Simulation summary

the lanthanum scandium nickel arsenide LaScNi2As2 (P-3m1) was studied in r2SCAN, where its electric field gradient Vzz at As equals -1.14 ×10²¹ V/m², its quadrupole asymmetry parameter for arsenic equals 0.00, its As quadrupolar coupling constant CQ (absolute value) equals 8.59 MHz and its As NQR frequency ν_NQR (highest line) equals 4.30 MHz. Within r2SCAN+U, CuNiGe2O6 (C2/c) is found to have a c-axis electron effective mass of 3.6 m_e, an effective electron mass in the b direction of 20 m_e and a me* (⊥ bc) of 46 m_e. Al2Se3 (Imm2) was studied in PBEsol (remark: without LO-TO splitting), where its highest-frequency Γ mode without LO–TO splitting equals 409 cm-1. Sc2Pt2Zn15 intermetallic (R-3m) was studied in r2SCAN, where its reflectance dip wavelength equals 470 nm and its reflectivity at the bottom of the spectral dip equals 48 %. rock-salt SnTe (Fm-3m) (-0.75% uniaxial strain along [001]) was studied in PBEsol (remark: doubtful), where its wavenumber of the lowest-lying optical phonon at the Brillouin zone centre (negative if imaginary) equals 27.23 cm-1. Within r2SCAN, AlGa4N2As3 (R3m) (remark: without LO-TO splitting) is found to have a highest-frequency Γ mode without LO–TO splitting of 625 cm-1. A self-trapped electron in KNa2YSi6O15 (Imma) was studied in r2SCAN (remark: no self-trapped carrier was found), where its self-trapping energy EST equals 0.00 eV. zircon-type ScVO4 (I41/amd) was studied in r2SCAN, where its wavenumber of the lowest-lying optical phonon at the Brillouin zone centre (negative if imaginary) equals 103.4 cm-1, its orientation-averaged phonon thermal conductivity at 300 K equals 4.330 W m-1 K-1, its basal-plane (⊥ c) lattice thermal conductivity at T = 300 K equals 4.439 W m-1 K-1, its κL along the c axis at 300 K equals 4.114 W m-1 K-1 and its average lattice thermal conductivity of the isotopically pure crystal at 300 K equals 4.334 W m-1 K-1. Within r2SCAN+rVV10, a (100)-oriented surface of alpha-CdSO4 is found to have a surface energy σ of 0.64 J/m2. Within r2SCAN, a film of largely disordered TiZr on a-HfO2, with 7 interfacial O atoms per nm² (remark: a learned potential made the glass; this method failed its lab check) is found to have an effective work function (EWF) of 3.639 eV. Within r2SCAN+rVV10 with HSE06 band edges, interstitial H in InGeS3 (P-31m) (growth conditions most conducive to defect formation) is found to have a defect formation energy at mid-gap of 0.91 eV. the R-3m KLaO2(0001)/I-42d CuGaS2(101) interface was studied in r2SCAN+rVV10, where its W_sep equals 0.208 J/m2, its shortest nearest-neighbour distance across the interface equals 3.07 Å and its interfacial dipole shift equals -2.27 eV.